{"formula": "buetschliite (K2Ca(CO3)2)", "xc": "optB88-vdW", "formation energy [eV per atom]": -2.21}